PBEsol run on intermetallic Cr₃W₂ (C2/m, #12) finished: volume of the conventional unit cell (Z = 4) = 262.3 Å³
LDA run on Au (I4/mmm) finished: volume of the conventional unit cell = 33.35 Å³, number of atoms in the cell = 2